BaRh2In2 [Fddd]; r²SCAN; formation enthalpy: -0.5 eV atom⁻¹
Li$_{2}$YbTa$_{2}$O$_{7}$ (lithium ytterbium tantalum oxide) [I4/mmm, #139]; r²SCAN; net magnetization: 0.008 T; spin polarisation P(E$_{F}$): -85 %
CaSiN$_{2}$ [I-42d, #122], (110) facet, 5.5 Å thick layer; HSEsol; theoretical VBM–CBM gap: 3.4 eV; vs lab value: bulk CaSiN2 (orthorhombic, Pbca): optical gap = 4.16 eV (approximate value, diffuse reflection spectrum)
GaNbO4 [C2/m], interstitial O; r2SCAN with HSE06 band edges; (+2/+1) thermodynamic transition level above the valence band edge: 0.91 eV; (+2/+1) thermodynamic transition level below the conduction band edge: 4.21 eV; (+1/0) thermodynamic transition level above the valence band edge: 1.82 eV; (+1/0) thermodynamic transition level below the conduction band edge: 3.30 eV; (0/-2) thermodynamic transition level above the valence band edge: 2.87 eV; (0/-2) thermodynamic transition level below the conduction band edge: 2.25 eV
VAg8 [I4/mmm]; PBEsol (remark: doubtful: two programs disagree under PBEsol); reflectivity at 589 nm: 74.99 %; extinction coefficient k at 589 nm: 4.270; n(193 nm): 0.976; extinction coefficient k at 193 nm: 1.549
TaNiIrZn [F-43m]; r²SCAN; formation enthalpy: -0.4 eV atom⁻¹
Zr$_{5}$Pb$_{3}$Si (zirconium lead silicide) [P6$_{3}$/mcm, #193]; r²SCAN; electric field gradient V$_{zz}$ at Pb: -25.6 ×10²¹ V/m²; η$_{Q}$(Pb): 0.61; electric field gradient V$_{zz}$ at Si: 3.89 ×10²¹ V/m²; η$_{Q}$(Si): 0.00
Rb$_{2}$AgF$_{5}$ (rubidium silver fluoride) [P4/mmm, #123]; r²SCAN; m$_{e}$*: 0.74 m₀